Calculations on Ti5MnPt6 (Immm) with r²SCAN yield a total spin moment of 6.59 μB/formula unit.
Calculations on tetragonal CsAgF3 (cesium silver fluoride) (I4/mcm) with r²SCAN yield a total spin moment of 0.00 μB/formula unit.
Calculations on trigonal Rh3Cd2Ge (rhodium cadmium germanide) (P-3m1) with r²SCAN yield a total spin moment of 0.00 μB/formula unit.
With r²SCAN+rVV10, we obtain for rhombohedral GaMoTe2S (R3m) a total spin moment of 0.00 μB/formula unit.
Calculations on tetragonal Hf2Ir2Co2InPb (P-4m2) with BLYP yield a total spin moment of 0.00 μB/formula unit.
With r²SCAN+rVV10, we obtain for hexagonal La5Te3 (lanthanum telluride) (P6_3/mcm) a total spin moment of 0.00 μB/formula unit.
Calculations on hexagonal LiPdBi intermetallic (P6_3/mmc) with r²SCAN yield a total spin moment of 0.00 μB/formula unit.
Calculations on trigonal CaIrRhO6 (calcium iridium rhodium oxide) (P312) with MS-PBEl (remark: another spin order may be lower) yield a total spin moment of 2.03 μB/formula unit.
Calculations on trigonal GaSnO2 (gallium tin oxide) (P-3) with r²SCAN+rVV10 yield a total spin moment of 0.09 μB/formula unit.
Calculations on rhombohedral Fe2Co2PdPtMnNi (R3m) with PBE (remark: another spin order may be lower) yield a total spin moment of 13.94 μB/formula unit.
With r²SCAN+rVV10, we obtain for monoclinic Ga2S3 (gallium sulfide) (C2) a total spin moment of 0.00 μB/formula unit.
Calculations on trigonal LuAgSe2 (lutetium silver selenide) (P-3m1) with r²SCAN+rVV10 yield a total spin moment of 0.00 μB/formula unit.
With r²SCAN, we obtain for tetragonal VAl2F4 (vanadium aluminum fluoride) (I4/mmm) (remark: another spin order may be lower) a total spin moment of 2.34 μB/formula unit.
Calculations on RbEuCl3 (Pnma) with r²SCAN+rVV10 yield a total spin moment of 7.0 μB/formula unit.
Calculations on rhombohedral Ce3EuErN5 (cerium europium erbium nitride) (R-3m) with r²SCAN (remark: 4f moments left out; the magnetic order is undecided) yield a total spin moment of 8.34 μB/formula unit.
Calculations on orthorhombic Ba4Ni6MoO16 (barium nickel molybdenum oxide) (Fmm2) with PBE+U yield a total spin moment of 0.00 μB/formula unit.
With r²SCAN+rVV10, we obtain for monoclinic Rb2TeSe4 (C2/m) a total spin moment of 0.00 μB/formula unit.
Calculations on CaGaSn (P3m1) with r²SCAN+rVV10 yield a total spin moment of 0.00 μB/formula unit.
With PW91, we obtain for tetragonal SrCaHfIrO6 (I-4) (remark: another spin order may be lower) a total spin moment of 0.90 μB/formula unit.
With HSE06, we obtain for Li3BN2 (P42/mnm) a total spin moment of 0.00 μB/formula unit.
With revTPSS, we obtain for tetragonal TiTe3 (titanium telluride) (P4/mmm) (remark: another spin order may be lower) a total spin moment of 2.07 μB/formula unit.
With r²SCAN+rVV10, we obtain for monoclinic Rb2HfI6 (rubidium hafnium iodide) (P2_1/c) a total spin moment of 0.00 μB/formula unit.
Calculations on CdRh2S4 (Fd-3m) with r²SCAN yield a total spin moment of 0.00 μB/formula unit.
With r²SCAN+rVV10, we obtain for monoclinic CuSc2TeO6 (Cm) a total spin moment of 0.00 μB/formula unit.